formula, symmetry, method, result
orthorhombic NiSnS, #29, r2SCAN+rVV10, unit-cell volume (Z = 4) 201.8 Å³; volume per atom 16.82 Å³
monoclinic TiRh2Co, #12, DFT-PBEsol, volume of the unit cell (Z = 2) 102.9 Å³; volume per atom 12.86 Å³
triclinic Mg4Sn3GeP8, #1, DFT-r2SCAN, cell volume 387.6 Å³; number of formula units Z 1
monoclinic ordered RuGe0.25Si0.75, #6, DFT-PBE, volume of the conventional unit cell 112.0 Å³; number of atoms in the cell 8
CaTiO3, P4mm, DFT-PBEsol, unit cell volume (5 atoms) 58.18 Å³; volume per atom 11.64 Å³
monoclinic Cu2CdO4, #13, DFT-r2SCAN, conventional cell volume (14 atoms) 172.6 Å³
orthorhombic K2AgSb, #63, DFT-r2SCAN, cell volume 547.5 Å³; number of formula units Z 4
Hf5TiSn2Ge, Amm2, DFT-PBEsol, unit cell volume (18 atoms) 362.6 Å³